DFT results

rhombohedral ordered In0.6Ga0.4As0.8Sb0.2 (space group #160) | PET-OMAD-S (machine-learned potential) | V/N: 27.2 Å^3/atom
MgTe2(110) covered by Sc2S3(001) | r2SCAN+rVV10 with HSE06 band edges | Ev(Sc2S3) - Ev(MgTe2): -1.14 eV | Ec(Sc2S3) - Ec(MgTe2): -0.95 eV
orthorhombic PtGeO (space group #29) | DFT-r2SCAN | V/N: 14.0 Å^3/atom
chalcopyrite ZnGeSb2 (space group I-42d) | DFT-r2SCAN | compression modulus: 53 GPa